At the DFT-r2SCAN level, Sr2NiPd3Ge4 [P-4m2] shows a DOS at the Fermi level of 0.49 per eV per atom.

According to r2SCAN+rVV10, BiCoLa₃ [Pnma, No. 62] has a DOS at the Fermi level of 0.54 per eV per atom.

At the DFT-r2SCAN level, Ca3Mg9Pd2 [Immm] shows a DOS at the Fermi level of 0.51 per eV per atom.

According to DFT-r2SCAN, MgSrZn₁₀ [Pmmm, No. 47] has a DOS at the Fermi level of 0.27 per eV per atom.

According to r2SCAN+rVV10, AsBaPd [I4₁md, No. 109] has a DOS at the Fermi level of 0.54 per eV per atom.

At the DFT-r2SCAN level, LaPd4Sb2 [P42/mnm] shows a DOS at the Fermi level of 0.51 per eV per atom.

At the DFT-r2SCAN level, CaY2Pt [Cmcm] shows a DOS at the Fermi level of 0.91 per eV per atom.

According to DFT-r2SCAN, FePd₁₄Ti [P4/mmm, No. 123] has a DOS at the Fermi level of 0.84 per eV per atom.

According to DFT-r2SCAN, AlTi₄Zn₃ [Pmmm, No. 47] has a DOS at the Fermi level of 0.46 per eV per atom.

According to r2SCAN+rVV10, Bi₅SeY₆ [C2/m, No. 12] has a DOS at the Fermi level of 0.20 per eV per atom.

At the DFT-r2SCAN level, Pd₅Pt₆Sb [Immm, No. 71] shows a DOS at the Fermi level of 1.21 per eV per atom.

At the DFT-r2SCAN level, Al₃Pd₄Sc₂ [Cmce, No. 64] shows a DOS at the Fermi level of 0.50 per eV per atom.